Simulation summary

r²SCAN predicts that gadolinium orthoaluminate perovskite has a mean linear thermal expansion (100 K) of 2.1 ppm/K, a mean linear thermal expansion (200 K) of 4.9 ppm/K, a mean linear thermal expansion (300 K) of 6.6 ppm/K, a mean linear thermal expansion (400 K) of 7.6 ppm/K, a mean linear thermal expansion (500 K) of 8.1 ppm/K and a mean linear thermal expansion (700 K) of 8.6 ppm/K. r2SCAN+U predicts that NiTa2O6 in P42/mnm has a mean linear thermal expansion (1000 K) of 8.0 ppm/K and a mean linear thermal expansion (1300 K) of 8.1 ppm/K. r²SCAN predicts that Y₂(CN₂)₃ (yttrium cyanamide) in C2/m, monoclinic has a mean linear thermal expansion (100 K) of 3.6 ppm/K, a mean linear thermal expansion (200 K) of 7.1 ppm/K, a mean linear thermal expansion (300 K) of 8.4 ppm/K, a mean linear thermal expansion (400 K) of 8.9 ppm/K, a mean linear thermal expansion (500 K) of 9.2 ppm/K and a mean linear thermal expansion (700 K) of 9.5 ppm/K. r²SCAN predicts that wurtz-stannite AgCd₂GaS₄ has a mean linear thermal expansion (100 K) of 2.5 ppm/K, a mean linear thermal expansion (200 K) of 5.7 ppm/K, a mean linear thermal expansion (300 K) of 6.8 ppm/K, a mean linear thermal expansion (400 K) of 7.2 ppm/K, a mean linear thermal expansion (500 K) of 7.4 ppm/K and a mean linear thermal expansion (700 K) of 7.6 ppm/K. r²SCAN gives Gd₄Zr₃O₁₂ in P1̄, triclinic a mean linear thermal expansion (1000 K) of 8.2 ppm/K and a mean linear thermal expansion (1300 K) of 8.3 ppm/K.